BaAl₂Sb₂O₇ (R32, #155), oxygen vacancy, on the 18f position with (x, y, z) = (-0.0, 0.59, 0.07)
functional: r2SCAN with HSE06 band edges
ε(0/−) − Ev: 4.16 eV
Ec − ε(0/−): 0.28 eV

Sr₂Bi₂O₂S₃ (C2/m, #12), lithium substituting for strontium
functional: DD-RSH-CAM
ε(0/−) − Ev: 0.00 eV
Ec − ε(0/−): 2.27 eV

MgZn₇Se₈ (F4̄3m, #216), fluorine substituting for selenium, Wyckoff 16e, x = 0.13, y = 0.13, z = 0.13
functional: r2SCAN with HSE06 band edges
ε(+/−) − Ev: 2.07 eV
Ec − ε(+/−): 0.42 eV

orthorhombic strontium stannate (Pnma, #62), antimony substituting for tin
functional: DD-RSH-CAM
remark: further charges may be stable
ε(+/0) − Ev: 4.83 eV
Ec − ε(+/0): 0.02 eV

InAlSb₂ (I4̄2d, #122), antisite antimony on the indium sublattice
functional: r2SCAN+rVV10 with HSE06 band edges
remark: further charges may be stable
ε(2+/+) − Ev: 0.24 eV
Ec − ε(2+/+): 1.08 eV
ε(+/0) − Ev: 0.66 eV
Ec − ε(+/0): 0.67 eV

MgZn₃O₄ (Cm, #8), zinc vacancy, position 2a, x/a = 0.5, y/b = 0, z/c = 0.49
functional: r2SCAN with HSE06 band edges
remark: further charges may be stable
ε(−/2−) − Ev: 1.82 eV
Ec − ε(−/2−): 1.25 eV

GeSiS₄ (I4̄, #82), aluminum substituting for silicon
functional: r2SCAN with HSE06 band edges
remark: further charges may be stable
ε(0/−) − Ev: 0.90 eV
Ec − ε(0/−): 2.68 eV

Ag₂InAlTe₄ (I4̄, #82), fluorine substituting for tellurium
functional: r2SCAN+rVV10 with HSE06 band edges
remark: further charges may be stable
ε(+/−) − Ev: 0.68 eV
Ec − ε(+/−): 0.85 eV

zinc oxide (ZnO), silver substituting for zinc
functional: PBE0
ε(+/0) − Ev: 0.62 eV
ε(0/−) − Ev: 1.50 eV
experiment: ZnO (P63mc): defect level above the valence band = 0.2 eV (for Ag, acceptor, photoluminescence)

Sr₅Ti₂N₆ (C2/c, #15), carbon substituting for nitrogen, on the 8f position with (x, y, z) = (0.21, 0.1, 0.43)
functional: HSE06
ε(0/−) − Ev: 1.21 eV
Ec − ε(0/−): 1.38 eV

Lu2ZrO5 (Cmcm), Zr on Lu's site
functional: r2SCAN with HSE06 band edges
remark: further charges may be stable
ε(+/0) − Ev: 5.00 eV
Ec − ε(+/0): 0.80 eV

La₄Si₂O₇Se₃ (I4₁/amd, #141), antisite selenium on the oxygen sublattice, Wyckoff 8e, x = 0, y = 0.25, z = 0.14
functional: HSE06
ε(0/2−) − Ev: 3.18 eV
Ec − ε(0/2−): 0.15 eV

zinc telluride (ZnTe), titanium substituting for zinc
functional: r2SCAN+rVV10 with HSE06 band edges
ε(2+/+) − Ev: 0.15 eV
Ec − ε(2+/+): 2.17 eV
ε(+/0) − Ev: 0.77 eV
Ec − ε(+/0): 1.55 eV

CdZnS₂ (Pna2₁, #33), antisite sulfur on the zinc sublattice
functional: r2SCAN with HSE06 band edges
ε(−/2−) − Ev: 2.06 eV
Ec − ε(−/2−): 0.63 eV

cubic Y2O3 (Ia-3), Al on Y's site next to Si on Y's site
functional: r2SCAN
remark: some electrons of Al_Y–Si_Y(-2) may be the host's own
ε(−/2−) − Ev: 4.60 eV

Hg₂CdZnS₄ (I4̄2m, #121), indium substituting for cadmium
functional: r2SCAN with HSE06 band edges
ε(+/0) − Ev: 1.36 eV
Ec − ε(+/0): 0.01 eV

CuHg2AlSe4 (I-4), N on Se's site
functional: r2SCAN+rVV10 with HSE06 band edges
ε(0/−) − Ev: 0.02 eV
Ec − ε(0/−): 0.85 eV

hexagonal lanthanum oxide, complex of zirconium substituting for lanthanum and the oxygen vacancy
functional: HSE06
ε(3+/2+) − Ev: 4.05 eV
Ec − ε(3+/2+): 1.26 eV
ε(2+/+) − Ev: 4.12 eV
Ec − ε(2+/+): 1.19 eV

ZrCuSiAs-type LaZnAsO (P4/nmm, #129), oxygen vacancy
functional: DD-RSH-CAM
remark: further charges may be stable
ε(2+/+) − Ev: 0.59 eV
Ec − ε(2+/+): 0.98 eV

Y₃BiO₃ (C2/m, #12), oxygen vacancy, lattice site 4i, frac. coords [0.34, 0, 0.99]
functional: r2SCAN with HSE06 band edges
remark: further charges may be stable
ε(0/−) − Ev: 0.29 eV
Ec − ε(0/−): 0.42 eV
ε(−/2−) − Ev: 0.44 eV
Ec − ε(−/2−): 0.27 eV

Ba4AgAuO6 (Cmcm), O vacancy, site 8f at 0 0.27 0.61
functional: DD-RSH-CAM
remark: further charges may be stable
ε(+/0) − Ev: 1.52 eV
Ec − ε(+/0): 2.42 eV

α-quartz GeO2 (P3121), Mg on Ge's site
functional: r2SCAN
remark: the host may rearrange around Mg_Ge(0); the host may rearrange around Mg_Ge(+1)
ε(+/0) − Ev: 0.85 eV

HgCdTe₂ (P4̄m2, #115), antisite tellurium on the mercury sublattice
functional: r2SCAN+rVV10 with HSE06 band edges
remark: further charges may be stable
ε(2+/+) − Ev: 0.10 eV
Ec − ε(2+/+): 0.62 eV
ε(+/0) − Ev: 0.29 eV
Ec − ε(+/0): 0.42 eV

InAl₃Sb₄ (P4̄3m, #215), antisite antimony on the indium sublattice
functional: DD-RSH-CAM
remark: further charges may be stable
ε(2+/+) − Ev: 0.65 eV
Ec − ε(2+/+): 0.89 eV
ε(+/0) − Ev: 1.02 eV